Formula, Symmetry, Method, Result
Cs2CrSe2S, C2/c, r2SCAN+rVV10 shifted to the HSE06 gap, refractive index n (λ → ∞) 2.59; electronic part of the relative permittivity (εel) 6.73; 589 nm refractive index 2.72; long-wavelength refractive-index anisotropy 0.596; birefringence (λ = 589 nm) 0.416; threshold energy for direct absorption of 1 per micrometer 0.85 eV
LiGaN4H8, No. 4, r2SCAN+rVV10 shifted to the HSE06 gap, refractive index n (λ → ∞) 1.62; electronic part of the relative permittivity (εel) 2.64; 589 nm refractive index 1.65; long-wavelength refractive-index anisotropy 0.023; birefringence (λ = 589 nm) 0.028; νd 43
Hf2ZrNi4Bi2Sb2, I-42m, r2SCAN shifted to the HSE06 gap, refractive index n (λ → ∞) 4.23; electronic part of the relative permittivity (εel) 17.9; 589 nm refractive index 5.26; long-wavelength refractive-index anisotropy 0.113; birefringence (λ = 589 nm) 0.015; threshold energy for direct absorption of 1 per micrometer 1.25 eV
AlNa3Te3, No. 14, r2SCAN+rVV10 shifted to the HSE06 gap, refractive index n (λ → ∞) 2.27; electronic part of the relative permittivity (εel) 5.17; 589 nm refractive index 2.43; long-wavelength refractive-index anisotropy 0.033; birefringence (λ = 589 nm) 0.045; νd 11